formula  space group  functional  theoretical lowest direct bandgap [eV]
SnGeN2  Ima2, #46  GW (G0W0@PBE)  2.210